First-principles data

Within r2SCAN meta-GGA, rubidium superoxide (space group No. 71) is found to have a depth of the opposite-spin valence-band top below the VBM of 0.59 eV.